DFT results

Formula & Symmetry & Method & Superconducting T$_c$ within the isotropic approximation to Eliashberg theory [K] \\
\hline
Re$_4$Mo$_3$W & Pmm2, #25 & isotropic Eliashberg theory in PBEsol & 15.8 \\